DFT-r2SCAN predicts that Ag₂MoTe₄O₁₂ [C2/c, No. 15] has a number of electrons in occupied 5p states per Te atom of 1.9, a centroid of the occupied Te 5p PDOS (E_VBM = 0) of -4.69 eV, a number of electrons in occupied 2p states per O atom of 4.9 and a centroid of the occupied O 2p PDOS (E_VBM = 0) of -3.26 eV.
DFT-r2SCAN predicts that Mg₂Pt₃Si₅ [Cmc2₁, No. 36] has a number of electrons in occupied 5d states per Pt atom of 9.0, a normalized first moment of the occupied Pt 5d projected density of states about E_F of -4.95 eV, a number of electrons in occupied 3p states per Si atom of 3.0 and a normalized first moment of the occupied Si 3p projected density of states about E_F of -4.46 eV.
r²SCAN+rVV10 predicts that AgS2 [C2/m] has a number of electrons in occupied 4d states per Ag atom of 9.7, a centroid of the occupied Ag 4d PDOS (E_VBM = 0) of -4.54 eV, a number of electrons in occupied 3p states per S atom of 4.4 and a centroid of the occupied S 3p PDOS (E_VBM = 0) of -3.74 eV.
DFT-r2SCAN gives Ti₄AgN₂ [Cmcm, No. 63] a number of electrons in occupied 3d states per Ti atom of 2.7, a normalized first moment of the occupied Ti 3d projected density of states about E_F of -2.18 eV, a number of electrons in occupied 4d states per Ag atom of 9.6, a normalized first moment of the occupied Ag 4d projected density of states about E_F of -5.74 eV, a number of electrons in occupied 2p states per N atom of 4.2 and a normalized first moment of the occupied N 2p projected density of states about E_F of -5.07 eV.